r²SCAN+rVV10 with HSE06 band edges run on silicon (100) [Fd-3m]/tantalum oxynitride (111) [P21/c] heterointerface, coincidence cell 2 finished: valence offset (film less substrate) = 2.14 eV, conduction offset (film less substrate) = 0.182 eV
DFT-HSE06 run on cesium bismuth bromide (Cs3Bi2Br9) (P-3m1, no. 164) finished: theoretical band gap = 3.13 eV [experiment: band gap 2.56 eV (undoped)]
DFT-r2SCAN run on Cs2Cd(SeO3)2 (R-3m) finished: electron Frohlich coupling = 3.39, electron polaron binding = 121 meV, electron polaron mass = 1.6 m_e, mean longitudinal polar phonon = 35 meV
DFT-PBEsol run on In3AlNAs3 (Cm, no. 8) finished: lowest optical phonon at the zone centre (negative if imaginary) = 36.88 cm⁻¹
r²SCAN+rVV10 shifted to the HSE06 gap run on In3SeBr7 (P3m1, no. 156) finished: refractive index at 589 nm (across c) = 2.24, refractive index at 589 nm (along c) = 2.20
DFT-r2SCAN run on La3TlC(110) surface (Pm-3m, no. 221), terminated by half a layer of La over LaTlC finished: work function = 2.11 eV
DFT-r2SCAN run on FrIrTeO6 (Imma, no. 74) finished: energy of formation = -1.17 eV per atom
r²SCAN+rVV10 run on C6H5ClN2O2 (P-1, no. 2) finished: electron density of states mass = 9.7 m_e, effective density of conduction states at 300 K = 7.6e+20 per cm³, distance to the next conduction band = 0.11 eV, hole mass = 13 m_e, hole density of states mass = 11 m_e, effective density of valence states at 300 K = 9.4e+20 per cm³
DFT-r2SCAN run on LuPd2Sn (Fm-3m, no. 225) finished: wavelength (dip in reflectance) = 420 nm, reflectance (dip in reflectance) = 25 %
DFT-HSE06 run on theta-alumina, complex formed by a hafnium dopant on an aluminum site and a hafnium dopant on an aluminum site finished: binding energy (positive if they attract) (Hf_Al(+1) + Hf_Al(+1) → Hf_Al–Hf_Al(+2)) = -0.40 eV, binding energy (positive if they attract) (Hf_Al(0) + Hf_Al(+1) → Hf_Al–Hf_Al(+1)) = 0.52 eV, binding energy (positive if they attract) (Hf_Al(0) + Hf_Al(0) → Hf_Al–Hf_Al(0)) = 0.95 eV
r²SCAN+rVV10 run on Ca6Mg2As2Te5 (R-3m, no. 166) finished: bulk modulus = 46 GPa
DFT-r2SCAN run on TiNbNi2Si4 (P4mm, no. 99) finished: volume = 13.5 Å³ per atom